DFT results

Calculations on Au2CdSiTe4 [I-42m, No. 121] with optB88-vdW yield a volume of 32 Å3/atom. With r2SCAN, we obtain for MgIrP [P-62m] a volume of 15 Å3/atom. Calculations on Lu2ScInGaN5 [Imm2, No. 44] with HSE06 yield a volume of 12 Å3/atom. Calculations on Pb4SnS3Se2 [I4/mmm, No. 139] (uniaxially strained by +1% along [110]) with PET-MAD-S 1.6 (machine-learned potential) yield a volume of 28 Å3/atom.